Calculated properties

Sr₆Si₂Bi (space group Immm) by r2SCAN meta-GGA -> avg. Bader vol. (Sr) 25.8 Å³, avg. Bader vol. (Si) 41.6 Å³, avg. Bader vol. (Bi) 68.2 Å³
Ba₂CrNpS₆ (space group C2/m) by r2SCAN meta-GGA -> avg. Bader vol. (Ba) 26.4 Å³, avg. Bader vol. (Cr) 9.6 Å³, avg. Bader vol. (Np) 17.6 Å³, avg. Bader vol. (S) 26.9 Å³
BaNiRuAs₂ (space group I4̄m2) by r2SCAN meta-GGA -> avg. Bader vol. (Ba) 26.2 Å³, avg. Bader vol. (Ni) 13.2 Å³, avg. Bader vol. (Ru) 18.3 Å³, avg. Bader vol. (As) 22.9 Å³
C₈H₁₆N₂O₆ (space group P2₁/c) by r2SCAN+rVV10 -> avg. Bader vol. (C) 7.8 Å³, avg. Bader vol. (H) 3.8 Å³, avg. Bader vol. (O) 17.4 Å³, avg. Bader vol. (N) 10.6 Å³
Zr₂Pt₂Zn₁₅ (space group R3̄m) by r2SCAN meta-GGA -> avg. Bader vol. (Zr) 16.3 Å³, avg. Bader vol. (Pt) 20.7 Å³, avg. Bader vol. (Zn) 13.8 Å³
Mg₂PaPuO₈ (space group Cmmm) by r2SCAN meta-GGA -> avg. Bader vol. (Mg) 5.0 Å³, avg. Bader vol. (Pa) 15.9 Å³, avg. Bader vol. (Pu) 13.0 Å³, avg. Bader vol. (O) 14.1 Å³
BaNbO(IO3)5 (space group Cc) by r2SCAN meta-GGA -> avg. Bader vol. (Ba) 24.4 Å³, avg. Bader vol. (Nb) 9.6 Å³, avg. Bader vol. (I) 16.7 Å³, avg. Bader vol. (O) 15.4 Å³
Y₂Ni₅Pt₅ (space group Pmmm) by r2SCAN meta-GGA -> avg. Bader vol. (Y) 14.3 Å³, avg. Bader vol. (Ni) 12.9 Å³, avg. Bader vol. (Pt) 19.2 Å³
Ti₄Ir₃Cu (space group Fmmm) by r2SCAN meta-GGA -> avg. Bader vol. (Ti) 9.3 Å³, avg. Bader vol. (Ir) 22.1 Å³, avg. Bader vol. (Cu) 14.1 Å³
NbCoNiGa (space group F4̄3m) by r2SCAN meta-GGA -> avg. Bader vol. (Nb) 13.3 Å³, avg. Bader vol. (Co) 13.0 Å³, avg. Bader vol. (Ni) 13.0 Å³, avg. Bader vol. (Ga) 13.3 Å³
MgIn2Ga4 (space group Cmmm) by r2SCAN meta-GGA -> avg. Bader vol. (Mg) 6.5 Å³, avg. Bader vol. (In) 25.0 Å³, avg. Bader vol. (Ga) 21.7 Å³
C22H24O6S2 (space group P-1) by r2SCAN+rVV10 -> avg. Bader vol. (C) 9.0 Å³, avg. Bader vol. (H) 6.0 Å³, avg. Bader vol. (O) 14.9 Å³, avg. Bader vol. (S) 26.1 Å³
La₂Cu₂Al (space group Immm) by r2SCAN meta-GGA -> avg. Bader vol. (La) 24.5 Å³, avg. Bader vol. (Cu) 21.4 Å³, avg. Bader vol. (Al) 20.4 Å³
TiCrB₂ (space group Amm2) by r2SCAN meta-GGA -> avg. Bader vol. (Ti) 8.4 Å³, avg. Bader vol. (Cr) 10.2 Å³, avg. Bader vol. (B) 9.2 Å³
K4CrS4 (space group P42/nmc) by r2SCAN+rVV10 -> avg. Bader vol. (K) 22.4 Å³, avg. Bader vol. (Cr) 10.2 Å³, avg. Bader vol. (S) 38.5 Å³
PdPt₁₅Zn₄ (space group P4/mmm) by r2SCAN meta-GGA -> avg. Bader vol. (Pd) 13.5 Å³, avg. Bader vol. (Pt) 16.3 Å³, avg. Bader vol. (Zn) 9.7 Å³
Ba₄P₂I (space group R3̄m) by r2SCAN+rVV10 -> avg. Bader vol. (Ba) 41.9 Å³, avg. Bader vol. (P) 45.0 Å³, avg. Bader vol. (I) 54.2 Å³
La₂FePt₃Ge₄ (space group P4̄m2) by r2SCAN meta-GGA -> avg. Bader vol. (La) 21.1 Å³, avg. Bader vol. (Fe) 14.3 Å³, avg. Bader vol. (Pt) 23.3 Å³, avg. Bader vol. (Ge) 16.6 Å³
Ni12AgSb3 (space group P4/mmm) by r2SCAN meta-GGA -> avg. Bader vol. (Ni) 11.4 Å³, avg. Bader vol. (Ag) 14.6 Å³, avg. Bader vol. (Sb) 16.1 Å³
Pd₃ZnIn₃ (space group R3̄m) by r2SCAN meta-GGA -> avg. Bader vol. (Pd) 19.3 Å³, avg. Bader vol. (Zn) 15.0 Å³, avg. Bader vol. (In) 18.7 Å³
Li₂Pd₂Cd₂InSn (space group P4̄m2) by r2SCAN meta-GGA -> avg. Bader vol. (Li) 3.5 Å³, avg. Bader vol. (Pd) 21.6 Å³, avg. Bader vol. (Cd) 20.5 Å³, avg. Bader vol. (In) 22.8 Å³, avg. Bader vol. (Sn) 24.5 Å³
Fe3Ni6Ge (space group P21/m) by r2SCAN meta-GGA -> avg. Bader vol. (Fe) 10.7 Å³, avg. Bader vol. (Ni) 11.3 Å³, avg. Bader vol. (Ge) 12.7 Å³
SrCl₂·2H₂O (space group C2/c) by r2SCAN+rVV10 -> avg. Bader vol. (Sr) 17.6 Å³, avg. Bader vol. (O) 16.3 Å³, avg. Bader vol. (H) 1.9 Å³, avg. Bader vol. (Cl) 29.7 Å³
Ni₂CoGa (space group C2/m) by r2SCAN meta-GGA -> avg. Bader vol. (Ni) 11.3 Å³, avg. Bader vol. (Co) 11.1 Å³, avg. Bader vol. (Ga) 11.3 Å³
Hf₃Cu₂ (space group I4/mmm) by r2SCAN meta-GGA -> avg. Bader vol. (Hf) 19.2 Å³, avg. Bader vol. (Cu) 15.7 Å³
Y5P4Se (space group Immm) by r2SCAN meta-GGA -> avg. Bader vol. (Y) 15.2 Å³, avg. Bader vol. (P) 31.0 Å³, avg. Bader vol. (Se) 31.1 Å³
Ba₅Er₂Al₂ZrO₁₃ (space group P6₃/mmc) by r2SCAN meta-GGA -> avg. Bader vol. (Ba) 25.4 Å³, avg. Bader vol. (Er) 12.1 Å³, avg. Bader vol. (Al) 3.5 Å³, avg. Bader vol. (Zr) 9.7 Å³, avg. Bader vol. (O) 16.0 Å³
RbSbF6 (space group R-3) by r2SCAN meta-GGA -> avg. Bader vol. (Rb) 25.6 Å³, avg. Bader vol. (Sb) 8.1 Å³, avg. Bader vol. (F) 15.9 Å³
Rh3Te8 (space group R-3) by r2SCAN+rVV10 -> avg. Bader vol. (Rh) 17.8 Å³, avg. Bader vol. (Te) 27.0 Å³
La₂ZnCrO₆ (space group P1̄) by r2SCAN+U -> avg. Bader vol. (La) 17.4 Å³, avg. Bader vol. (Zn) 8.0 Å³, avg. Bader vol. (Cr) 6.6 Å³, avg. Bader vol. (O) 11.6 Å³
Y₅SeS₅ (space group C2/m) by r2SCAN meta-GGA -> avg. Bader vol. (Y) 15.1 Å³, avg. Bader vol. (Se) 29.9 Å³, avg. Bader vol. (S) 30.4 Å³
Ca12MgCu6 (space group Im-3) by r2SCAN meta-GGA -> avg. Bader vol. (Ca) 19.9 Å³, avg. Bader vol. (Mg) 84.2 Å³, avg. Bader vol. (Cu) 40.1 Å³